hybrid DFT (HSE06) run on NaBiIn4S8 [R3m] finished: calculated band gap = 0.7 eV
DFT (PBEsol) run on tetragonal BaSrSn2N4 [I-4, #82], +1% uniaxial strain along [110] (remark: without LO-TO splitting) finished: highest zone-center phonon = 653 cm⁻¹
DFT (r2SCAN) run on orthorhombic HfPt6Zn5 [Cmmm, #65] finished: states at the Fermi level per eV per atom of its element (Hf 5d) = 0.39, states at the Fermi level per eV per atom of its element (Pt 5d) = 0.12, states at the Fermi level per eV per atom of its element (Zn 3d) = 0.006
DFT (r2SCAN) run on tetragonal BaCd2Ge2 [I4/mmm, #139] finished: interband ε2 (0.5 eV) = 12, interband ε2 (0.75 eV) = 15, interband ε2 (1 eV) = 19, interband ε2 (1.25 eV) = 29, interband ε2 (1.5 eV) = 25, interband ε2 (2 eV) = 18
r2SCAN+rVV10 run on monoclinic NaIn5Br6 [C2/m, #12] finished: formation energy = -0.9 eV per atom
DFT (r2SCAN) run on orthorhombic ScTa3Ru4 [Pmmm, #47] finished: density = 13 g/cm³
DFT (r2SCAN) run on orthorhombic Sc3Pt [Cmcm, #63] finished: net spin moment (with spin-orbit coupling) = 1.31 μB per formula unit
DFT (r2SCAN) run on tetragonal NiPdAl [P4/mbm, #127], 1 + 1 superlattice finished: formation energy = -0.4 eV per atom
DFT (r2SCAN) run on tetragonal V2O(PO4) [I41/amd, #141] finished: volume = 11 Å³ per atom
DFT (r2SCAN) run on hexagonal HfZr [P-6m2, #187], (11-23)-oriented surface finished: surface energy = 2.1 J/m²
DFT (r2SCAN) run on tetragonal ThMgSi2 [I41/amd, #141] finished: resistivity times mean free path along worst axis = 23.0 ×10⁻¹⁶ Ω m²
DFT (r2SCAN) run on monoclinic Ti2GaGe [P21/m, #11] finished: volume = 16 Å³ per atom